Calculated properties

r2SCAN gives a dilute Ta solute in NbVP in Pnma (remark: it replaces Nb) an enthalpy of solution at saturation of -0.01 eV and a volume change of -0.5 Å³ per solute atom.

r2SCAN gives a single arsenic impurity atom in monoclinic Y$_{2}$RhSi$_{2}$ in C2/m (remark: it replaces Si) an enthalpy of solution at saturation of 0.92 eV and a volume change of 0.8 Å³ per solute atom.

r2SCAN gives a single cobalt impurity atom in orthorhombic palladium monosilicide (remark: it replaces Pd) an enthalpy of solution at saturation of 0.52 eV and a volume change of -6.7 Å³ per solute atom.

r2SCAN predicts that a single cobalt impurity atom in L10 MnIr (remark: it replaces Ir) has an enthalpy of solution at saturation of 0.16 eV, a volume change of -1.5 Å³ per solute atom and a μ$_{solute}$ of 1.7 Bohr magnetons.